According to r2SCAN+rVV10, monoclinic ordered HfSe1.5S1.5 (space group Pm) has a bulk modulus K of 39 GPa.
According to r2SCAN+rVV10, orthorhombic LaYMn2As2Te2 (space group Pmm2) has a bulk modulus K of 61 GPa.